Calculated properties

BaBi2F8 (C2/m, No. 12) by r²SCAN -> specific heat capacity at constant volume c_V (T = 298 K) 0.355 J g⁻¹ K⁻¹
MgSiAsP (Cc, No. 9) by r²SCAN -> specific heat capacity at constant volume c_V (T = 298 K) 0.541 J g⁻¹ K⁻¹
Y3AlVS7 (P63) by r²SCAN -> specific heat capacity at constant volume c_V (T = 298 K) 0.470 J g⁻¹ K⁻¹
rhodonite (manganese(II) metasilicate) by r2SCAN+U -> specific heat capacity at constant volume c_V (T = 298 K) 0.650 J g⁻¹ K⁻¹
ZrS2 (R-3m) by r2SCAN+rVV10 -> specific heat capacity at constant volume c_V (T = 298 K) 0.434 J g⁻¹ K⁻¹
Sr3GeO5 (P4/ncc, No. 130) by r²SCAN -> specific heat capacity at constant volume c_V (T = 298 K) 0.444 J g⁻¹ K⁻¹
norsethite barium magnesium carbonate (R-3c, No. 167) by r²SCAN -> specific heat capacity at constant volume c_V (T = 298 K) 0.562 J g⁻¹ K⁻¹
Tl2B2Se7 (C2/c, No. 15) by r2SCAN+rVV10 -> specific heat capacity at constant volume c_V (T = 298 K) 0.246 J g⁻¹ K⁻¹
K2SbB3O8 (P2_1/c, No. 14) by r²SCAN -> specific heat capacity at constant volume c_V (T = 298 K) 0.607 J g⁻¹ K⁻¹
α-Na2PtO3 by r²SCAN -> specific heat capacity at constant volume c_V (T = 298 K) 0.406 J g⁻¹ K⁻¹
BaSr2Ca2F10 (I4/mmm, No. 139) by r²SCAN -> specific heat capacity at constant volume c_V (T = 298 K) 0.578 J g⁻¹ K⁻¹
Hf3Ni4Bi2Sb2 (I-42m, No. 121) by r²SCAN -> specific heat capacity at constant volume c_V (T = 298 K) 0.182 J g⁻¹ K⁻¹
Ruddlesden–Popper Ba3Sn2O7 by r²SCAN -> specific heat capacity at constant volume c_V (T = 298 K) 0.330 J g⁻¹ K⁻¹
LaSbF8 (P2_1/m, No. 11) by r²SCAN -> specific heat capacity at constant volume c_V (T = 298 K) 0.503 J g⁻¹ K⁻¹
ZnNiSnO4 (Imma, No. 74) by r2SCAN+U -> specific heat capacity at constant volume c_V (T = 298 K) 0.439 J g⁻¹ K⁻¹
yttrium tribromide (R-3, No. 148) by r2SCAN+rVV10 -> specific heat capacity at constant volume c_V (T = 298 K) 0.294 J g⁻¹ K⁻¹
ZrVO4 (P2/c, No. 13) by r2SCAN+U -> specific heat capacity at constant volume c_V (T = 298 K) 0.531 J g⁻¹ K⁻¹
Rb6Si2O7 (P2_1/c, No. 14) by r²SCAN -> specific heat capacity at constant volume c_V (T = 298 K) 0.440 J g⁻¹ K⁻¹
full-Heusler Fe2NbAl (Fm-3m, No. 225) by r²SCAN -> specific heat capacity at constant volume c_V (T = 298 K) 0.375 J g⁻¹ K⁻¹
CuMg(SeO3)2 (C2/m) by r²SCAN -> specific heat capacity at constant volume c_V (T = 298 K) 0.549 J g⁻¹ K⁻¹
C2HN3 (Cmc21) by r²SCAN -> specific heat capacity at constant volume c_V (T = 298 K) 0.714 J g⁻¹ K⁻¹
MgCuP (Pnma, No. 62) by r²SCAN -> specific heat capacity at constant volume c_V (T = 298 K) 0.575 J g⁻¹ K⁻¹
La2Zr2O7 (C2/m) by r²SCAN -> specific heat capacity at constant volume c_V (T = 298 K) 0.387 J g⁻¹ K⁻¹
RbAu(SeO4)2 (C2/m, No. 12) by r²SCAN -> specific heat capacity at constant volume c_V (T = 298 K) 0.393 J g⁻¹ K⁻¹